Computed values

According to DFT (PBE), trigonal Li2ZrF6 has a unit cell volume (9 atoms) of 104.1 Å³.